Simulation summary

When tetragonal N2NiSc2 [I4/mmm] is calculated with r2SCAN, the bulk modulus is 188 GPa.
We ran MACE-MPA-0 (machine-learned potential) on tetragonal Bi4Cd4ScZr3 [I-42m] and found that its bulk modulus is 48 GPa.
We ran r2SCAN on orthorhombic Hg2S3Zn [Cmc2_1] and found that its bulk modulus is 64 GPa.
We ran PBEsol on trigonal AlGaIn4P6 [P3m1] and found that its bulk modulus is 71 GPa.
We ran r2SCAN on trigonal InO9Sr3Ti2 [P-3m1] and found that its bulk modulus is 157 GPa.
We ran r2SCAN on trigonal Ba2CuNi3Si2 [P3m1] and found that its bulk modulus is 77 GPa.
When B2 PdCu [Pm-3m] is calculated with r2SCAN, the bulk modulus is 174 GPa.
When Y6CO2N2 [C2/m] is calculated with r2SCAN, the bulk modulus is 128 GPa.
We ran Hartree-Fock on monoclinic O8SnSr2Ti2 [C2/m] (remark: doubtful: the cell is unstable against strain in DFT) and found that its bulk modulus is 138 GPa.
We ran PET-MAD-S 1.6+D3(BJ) (machine-learned potential) on tetragonal Cd2CsP2Rb [P4mm] and found that its bulk modulus is 28 GPa.
When hexagonal Al3NbTi3 [P6_3/m] is calculated with r2SCAN, the bulk modulus is 131 GPa.
We ran r2SCAN on Na5Sn2 [R-3m] and found that its bulk modulus is 21 GPa.
We ran r2SCAN on orthorhombic Ga2ScY3 [Ibam] and found that its bulk modulus is 60 GPa.
When Mn3Pd2 [C2/m] is calculated with r²SCAN+rVV10, the bulk modulus is 130 GPa.
When monoclinic Au2Cu3Sn [C2/m] is calculated with PBEsol, the bulk modulus is 130 GPa.
We ran r2SCAN on orthorhombic AsMnSe [Pmn2_1] and found that its bulk modulus is 61 GPa.